DFT results

C4H6N6O3 (space group C2/c) by HSE06+D3 => shortest bond length from C to its first coordination sphere 1.290 Å, maximum distance from C to its first-shell neighbors 1.468 Å